[WC] Ga₃AlCr in #166 (remark: doubtful: it includes the strain energy of another functional's geometry): mixing energy relative to CrGa₄ and CrAl₄ in the Im-3m structure = -9.020 meV per atom